Calculated properties

Crystal  Symmetry  System  Functional  Remark  Result  expt.
Ti8GaGe2  No. 12  -  r2SCAN  -  elastic tensor component C11 135 GPa; elastic tensor component C12 114 GPa; elastic tensor component C13 55.4 GPa; elastic tensor component C22 171 GPa; elastic tensor component C23 91.5 GPa; elastic tensor component C33 229 GPa  -
Ba(SeH)F  Amm2  -  r²SCAN shifted to the HSE06 gap  -  refractive index n_a at 589 nm 1.90; refractive index along the b axis at 589 nm 1.93; n_c(589 nm) 1.91  -
Rb5Ge2H4  No. 2  -  r2SCAN  -  minimum plasma frequency over polarization directions 0.98 eV; plasma frequency anisotropy ω_p,mid/ω_p,max along the principal axes 0.89; solar absorption efficiency of a flat surface 58 %; visible light transmittance of a film 200 nm thick 13 %; plasmonic quality factor −ε_1/ε_2 at 555 nm 0.00; R(555 nm) 6 %  -
Ca2NiPdZn  No. 44  -  r2SCAN  -  ρλ along the worst axis 17.7 ×10⁻¹⁶ Ω m²  -
Fe5Zn3  Cmmm  -  r2SCAN  -  density of states at the Fermi energy 0.49 per eV per atom  -
CaPSe3 in bilayer form  -  -  r²SCAN+rVV10  this method failed a lab check: work of separation  work of separation W_sep 0.218 J/m2  -
spinel Ni2GeO4  -  pressurized to 7.5 GPa  mBEEF  -  onset of the high-absorption region (α ≥ 10/μm) 2.960 eV; R(589 nm) 14.81 %; n at 589 nm 2.251; extinction coefficient k at 589 nm 0.000; n at 193 nm 2.096; extinction coefficient k at 193 nm 0.849  -
SiS2-type BeBr2  -  calculated at 300 K  r²SCAN+rVV10  -  median phonon MFP for thermal transport 10 nm; v_median of heat-carrying phonons 2.6 km s⁻¹; median lifetime of the phonons responsible for heat conduction 4.8 ps  -
VWO4  No. 109  -  r²SCAN+U  has imaginary modes; without LO-TO splitting  maximum zone-center phonon frequency (no LO-TO splitting) 836 cm⁻¹  -
Ge3Se4O2  No. 1  (010) in-plane biaxial strain of +2.4%  DD-r²SCANH  -  calculated minimum vertical band gap 2.620 eV  -
BiPO4  No. 63  -  PBEsol  -  enthalpy of formation -1.98 eV/atom  BiPO4 (monoclinic, P21/c): formation enthalpy -1173 kJ/mol
Hf3O3N2  No. 63  Hf_i  HSE06  further charges may be stable  charge-state transition level (4+/3+) referenced to the VBM 2.75 eV; charge-state transition level (4+/3+) under the CBM 1.82 eV; charge-state transition level (3+/2+) referenced to the VBM 3.00 eV; charge-state transition level (3+/2+) under the CBM 1.57 eV; charge-state transition level (2+/+) referenced to the VBM 3.17 eV; charge-state transition level (2+/+) under the CBM 1.41 eV  -
Mo2Te3Se  No. 6  -  r²SCAN+rVV10  -  bulk modulus B_0 39 GPa  -
Ca2YW2O8(AsO4)  No. 88  -  r2SCAN  -  Pugh's ductility index (B/G) 2.60; longitudinal speed of sound 5.33 km s⁻¹; transverse elastic wave velocity v_t 2.69 km s⁻¹; Debye sound velocity v_D 3.01 km s⁻¹; T_D 387 K; minimum lattice thermal conductivity 1.1 W/(m K)  -
ScRu2Ge2  No. 139  -  r2SCAN  -  Im ε_inter at ħω = 3 eV 12; Im ε_inter at ħω = 5 eV 9.6  -
ErV2  No. 191  -  MACE-MPA-0 (machine-learned potential)  doubtful: it relaxed to a cell whose proportions differ from the given one's by over 8%  volume 18.6 A^3/atom  -
AuCl5  Cmcm  -  r²SCAN with spin–orbit coupling  -  SOC-corrected r2SCAN band gap 0.91 eV  -
Cs3Ag2BaCl9  No. 164  -  r²SCAN+rVV10  -  shortest Ag–Cl bond length 2.56 angstrom; shortest Ba–Cl bond length 2.94 angstrom; shortest Cs–Cl bond length 3.66 angstrom  -
UFe8Al4  No. 139  -  r2SCAN  -  Im ε_inter at ħω = 3 eV 14; Im ε_inter at ħω = 5 eV 7.5  -
Ti5O6  No. 8  -  r²SCAN+U  -  bulk modulus B_0 152 GPa  -
Ca2Au2Bi  Cmmm  -  r²SCAN+rVV10  -  Im ε_inter at ħω = 3 eV 11; Im ε_inter at ħω = 5 eV 5.2  -
Cs3PaTe8  No. 121  -  r²SCAN+rVV10  -  occupation n_5p per Cs atom 6.0; Cs 5p-band center vs. VBM (occupied states) -8.70 eV; occupation n_6d per Pa atom 3.0; occupation n_5f per Pa atom 1.7; Pa 5f-band center vs. VBM (occupied states) -1.24 eV; occupation n_5s per Te atom 1.8  -
SnGe2Se3  P3m1  -  a learned potential, on a structure that the potential relaxed and DFT didn't  -  volume of the MLFF-optimized structure without DFT optimization 25.43 A^3/atom; MLIP formation energy (MLIP-relaxed structure, no DFT relaxation) -0.291 eV/atom; ML-potential decomposition energy (negative if stable, structure relaxed by the potential and not by DFT) 47 meV/atom  -
Ga3AlN4  Cm  N 1s core level, reference: TiN, in space group 225  r2SCAN  -  binding energy relative to the valence band maximum 395.47 eV; BE shift -1.70 eV; ΔBE (initial-state contribution) -2.76 eV; final-state screening contribution to the chemical shift 1.06 eV  -